Simulation summary

| Formula | Space group | Case | Functional | Remark | Result | experimental value |
|---|---|---|---|---|---|---|
| KSr3Br7 | C2/m | - | r²SCAN+rVV10 shifted to the HSE06 gap | - | refractive index at 589 nm for light polarized nearly perpendicular to the ab plane 1.77; refractive index at 589 nm for light polarized at 8° to a 1.77; refractive index along the b axis at 589 nm 1.79 | - |
| Si2CN4 | Aea2 | (001) biaxial strain, ε∥ = +1%, ε⊥ = 0 | r2SCAN meta-GGA | - | lowest optical phonon frequency at Γ (imaginary shown as negative) 119.4 cm-1; mean high-frequency relative permittivity 3.348; long-wavelength refractive index n∞ averaged over polarisation directions 1.830 | - |
| YMn4Al8 | I4/mmm | (110) slab, terminated by half a plane of Mn, with 2 Al beneath | r2SCAN meta-GGA | - | E_vac − EF 4.3 eV | - |
| ordered MgBr0.5I1.5 | Pm | - | rVV10 | - | bulk modulus B0 19 GPa | - |
| Sr7Mg16PdP16 | Cm | treated as non-magnetic | r²SCANh | - | atomic volume 23 A^3/atom | - |
| NiPt3 | C2/m | - | r2SCAN meta-GGA | - | spontaneous magnetization 0.37 T; spin polarisation at the Fermi level -25 % | - |
| CoInTeO6 | P312 | evaluated at temperature T = 300 K | r²SCAN+U | - | lattice component of thermal conductivity (κl) 20 W/m-K; isotopically pure lattice thermal conductivity 20 W/m-K; κph with boundary scattering for 100 nm grains 10 W/m-K; phonon thermal diffusivity Dph 7.5 mm²/s; CV per unit volume 2.65 MJ/(m³ K); anharmonic phonon linewidth as a percentage of phonon frequency (weighted by heat capacity) 0.64 | - |
| ErS contact to GaN(10-10) | - | - | r²SCAN with HSE06 band edges | this method failed its lab check; 4f levels left out | n-type SBH 0.92 eV; p-type SBH 2.23 eV | - |
| LiAg2PbF8 | P1 | - | r2SCAN meta-GGA | - | energy above the hull (EAH) 40 meV/atom; E_coh per atom 3.37 eV/atom; density 6.01 g cm⁻³; energy of formation including the spin-orbit interaction -1.912 eV/atom | - |
| Ca2Ag2F7 | C2/m | - | r2SCAN meta-GGA | - | electric field gradient Vzz at Ag 9.33 ×10²¹ V/m²; EFG asymmetry parameter η at the Ag site 0.11; electric field gradient Vzz at Ca -1.69 ×10²¹ V/m²; EFG asymmetry parameter η at the Ca site 0.36; magnitude of CQ(Ca) 1.66 MHz; highest nuclear quadrupole resonance frequency of calcium 0.352 MHz | - |
| Sc3HfZr4 | Pmn21 | - | r2SCAN meta-GGA | - | bulk modulus B0 80 GPa | - |
| titanium(III) oxide (Ti2O3) | P-1 | - | r²SCAN+U | - | bulk modulus B0 180 GPa | Ti2O3 (R-3c): bulk modulus = 208 GPa |
| HfB2 contact to GaN(10-10) | - | - | r²SCAN with HSE06 band edges | this method failed its lab check | n-type SBH 0.58 eV; p-type SBH 2.58 eV | - |
| LuYO3 | C2 | - | r2SCAN meta-GGA | - | Raman shift Δν̃ of the most intense peak 383 cm-1; area percentage of the strongest Raman peak 21; scattering efficiency of the strongest Raman line 37 ×10⁻⁹ per cm per sr; total Raman scattering efficiency 180 ×10⁻⁹ per cm per sr; directionally averaged high-frequency permittivity 3.81 | - |
| Y3HfAl8 | P3m1 | - | r2SCAN meta-GGA | - | computed VBM–CBM gap 0.0 eV | - |
| Ti2Ni2GaSb | I-42d | evaluated at temperature T = 600 K | r2SCAN meta-GGA | - | cubic anharmonic force as a percentage of the harmonic force at classical thermal displacements 19; percentage of the inverse lifetime of heat-carrying phonons due to four-phonon collisions 5; percentage contribution of tunneling to thermal conductivity 5 | - |